Compound, Symmetry, Case, Functional, Remark, Result
BaPuS3, Pnma, -, r2SCAN+rVV10, -, main component V_zz of the EFG tensor at Ba -4.20 ×10²¹ V/m²; asymmetry parameter of the electric field gradient at Ba 0.47; modulus of the barium nuclear quadrupole coupling e²Qq/h 24.0 MHz; position of the highest-frequency peak in the barium NQR spectrum 12.4 MHz
ScRh2In, "Fm-3m, #225", -, r²SCAN, -, mass density 9.30 g cm⁻³; energy above the lowest-energy combination of other phases -45 meV/atom; cohesive energy 5.25 eV per atom; DOS at E_F 0.16 per eV per atom
Y2Pd3PtAl2, "P3m1, #156", -, r²SCAN, -, spectral position of the reflectivity minimum 490 nm; reflectance at the dip minimum 33 %
Au5Ag, "Amm2, #38", -, LDA, doubtful, DOS within ~0.4 eV of E_F 0.300 states/eV per atom
ReFeCoGe, "F-43m, #216", -, PBEsol+DMFT, -, highest long-lived on-site d-electron moment in the paramagnetic (PM) phase 1.366 Bohr magnetons; largest instantaneous d-shell magnetic moment 2.048 Bohr magnetons
NaCeSn2Cl8, "P-1, #2", -, r2SCAN+U shifted to the HSE06 gap, -, long-wavelength limit of the optical refractive index n_∞ 1.78; high-frequency dielectric constant 3.15; index of refraction at 589 nm 1.81; long-wavelength Δn 0.045; refractive-index anisotropy at 589 nm 0.050; Abbe number (ν_d) 34
Ba3Au3Ga2, "Cmcm, #63", -, r²SCAN, -, hyperbolic bandwidth 0.00 eV; average interband dielectric loss factor ε″ over the 800–2500 nm band 34
GaPSe2S2, P1, at 600 K, r2SCAN+rVV10, -, median heat-carrier MFP 27 nm; κ-weighted median phonon speed 2.3 km/s; κ-weighted median phonon relaxation time 11 ps